Y<sub>4</sub>ScPd<sub>5</sub> intermetallic (P4/mmm, tetragonal) | DFT (r2SCAN) | width of hyperbolic range 0.00 eV | mean interband ε2 from 800 to 2500 nm 9.2
C<sub>4</sub>H<sub>3</sub>N<sub>5</sub> (P2<sub>1</sub>/c, monoclinic) | r2SCAN+rVV10 shifted to the HSE06 gap | onset of direct absorption at 1 per μm 4.49 eV | computed onset above band gap 0.02 eV | onset of direct absorption at 10 per μm 4.61 eV | direct absorption at 589 nm 0.00 per μm | efficiency of an ideal solar cell 0.5 μm thick by direct absorption 0.0 %
palladium telluride Pd<sub>2</sub>Te<sub>3</sub> (R-3m, rhombohedral) | r2SCAN+rVV10 | volume 23.6 Å³ per atom
Hf2Pt2S3Se5, sheet | DFT (LDA) (remark: doubtful) | electron affinity 5.22 eV
Mg<sub>4</sub>CuIn<sub>3</sub> intermetallic (P4/mmm, tetragonal) | DFT (r2SCAN) | resistivity times mean free path along worst axis 10.8 ×10⁻¹⁶ Ω m²
Cu<sub>3</sub>TeS<sub>2</sub> (112) surface (Imm2, orthorhombic) | DFT (r2SCAN) | surface energy 0.46 J/m²
Sr2CuCrO3S (P4/nmm) | r2SCAN+rVV10 | energy of formation -2.34 eV per atom
potassium neodymium copper sulfide KNd<sub>2</sub>CuS<sub>4</sub> (Cmcm, orthorhombic) | DFT (r2SCAN) | vibrational free energy (50 K) 30 meV/atom | vibrational free energy (100 K) 26 meV/atom | vibrational free energy (200 K) 6 meV/atom | vibrational free energy (298 K) -24 meV/atom | vibrational free energy (600 K) -161 meV/atom | vibrational free energy (1000 K) -402 meV/atom